First-principles data

Calculations on n-type conduction in Li8TaNb7O24 (R3, no. 146) with HSE06 + SOC yield a S (900 K, doping 1e+18 cm⁻³) of -838 uV/K, a S (900 K, doping 1e+19 cm⁻³) of -640 uV/K, a S (900 K, doping 1e+20 cm⁻³) of -442 uV/K and a S (900 K, doping 1e+21 cm⁻³) of -244 uV/K.

With DFT-r2SCAN, we obtain for Hf2RuSi2 (C2/m) an imaginary dielectric function ε2 (interband only) at 0.5 eV of 39, an imaginary dielectric function ε2 (interband only) at 0.75 eV of 43, an imaginary dielectric function ε2 (interband only) at 1 eV of 33, an imaginary dielectric function ε2 (interband only) at 1.25 eV of 25, an imaginary dielectric function ε2 (interband only) at 1.5 eV of 19 and an imaginary dielectric function ε2 (interband only) at 2 eV of 20.